When BeNbRh2 [P4/mmm] is calculated with the RPA on formation and cohesion (on PBEsol's orbitals), the RPA-calculated E_form is -0.55 eV per atom.
When La2PtSi3 [P6/mmm] is calculated with the RPA on formation and cohesion (on PBEsol's orbitals), the RPA-calculated E_form is -1.01 eV per atom.
We ran the RPA on formation and cohesion (on PBE's orbitals) on WC-type ZrS [P-6m2] and found that its RPA-calculated E_form is -1.84 eV per atom and its E_coh (RPA) is 6.13 eV per atom.
We ran the RPA on formation and cohesion (on PBEsol's orbitals) on BaCd2Ge2 [I4/mmm] and found that its RPA-calculated E_form is -0.39 eV per atom and its E_coh (RPA) is 2.58 eV per atom.
When ordered Cd0.5Zn0.5Te [I-42d] is calculated with the RPA on formation and cohesion (on PBEsol's orbitals), the RPA-calculated E_form is -0.54 eV per atom and the E_coh (RPA) is 2.12 eV per atom.
When CaZn2In [Pmma] is calculated with the RPA on formation and cohesion (on PBEsol's orbitals) (remark: from fcc In), the RPA-calculated E_form is -0.29 eV per atom.
When BYNO [Fm-3m] is calculated with the RPA on formation and cohesion (on PBEsol's orbitals), the RPA-calculated E_form is -3.34 eV per atom.
When S4SiZn2 [I-42m] is calculated with the RPA on formation and cohesion (on PBEsol's orbitals), the RPA-calculated E_form is -0.90 eV per atom and the E_coh (RPA) is 3.36 eV per atom.
When BeScSi [P6_3/mmc] is calculated with the RPA on formation and cohesion (on PBEsol's orbitals), the RPA-calculated E_form is -0.60 eV per atom and the E_coh (RPA) is 4.32 eV per atom.
When beta-palladium hydride is calculated with the RPA on formation and cohesion (on PBEsol's orbitals), the RPA-calculated E_form is 0.00 eV per atom and the E_coh (RPA) is 2.94 eV per atom. In the lab, PdH (Fm-3m) shows a cohesive energy of 3.29 eV per atom.
We ran the RPA on formation and cohesion (on PBEsol's orbitals) on cesium bromate [R3m] and found that its RPA-calculated E_form is -0.72 eV per atom and its E_coh (RPA) is 2.50 eV per atom. Measurements on CsBrO3 (R3m) find a formation enthalpy of -376 kJ/mol (hexagonal).
When PtSi3Y2 [Fmmm] is calculated with the RPA on formation and cohesion (on PBEsol's orbitals), the RPA-calculated E_form is -1.03 eV per atom.